Task: estimate the r2SCAN meta-GGA result for a neutral Ga-site vacancy (V_Ga) (site 1 of 3) in Ga₃AlAs₂Sb₂ [P1] (supercell of 32 atoms).
Answer: average displacement of first-nearest-neighbor atoms away from the defect site -0.157 Å and maximum atomic displacement in the host lattice 0.380 Å

Task: estimate the r2SCAN meta-GGA result for a neutral Ag-site vacancy (V_Ag) (site 2 of 5) in Ag₁₂Ga₃Sn [P4/mmm] (supercell of 32 atoms).
Answer: average displacement of first-nearest-neighbor atoms away from the defect site -0.032 Å and maximum atomic displacement in the host lattice 0.055 Å

Q: What does r2SCAN meta-GGA give for a neutral Sc-site vacancy (V_Sc) in strontium scandate [Cmcm] (supercell of 42 atoms)?
A: The average displacement of first-nearest-neighbor atoms away from the defect site is 0.158 Å and the maximum atomic displacement in the host lattice is 0.333 Å.

Q: What does r2SCAN meta-GGA give for a neutral Fe-site vacancy (V_Fe) (site 6 of 6) in Fe₆CoPtNi₄ [Cm] (supercell of 36 atoms)?
A: The average displacement of first-nearest-neighbor atoms away from the defect site is -0.049 Å and the maximum atomic displacement in the host lattice is 0.143 Å.